* ZrRh2Ir (space group P4/mmm): r2SCAN shortest Rh–Rh distance 2.78 Å, Zr–Ir nearest-neighbor distance 2.78 Å
* TaV2N (space group C2/m, no. 12): r2SCAN V–N nearest-neighbor distance 1.95 Å, Ta–N nearest-neighbor distance 2.20 Å